First-principles data

LaPd3B (Pm-3m, #221) was studied in PBEsol+DMFT, where its quasiparticle mass renormalization equals 1.026.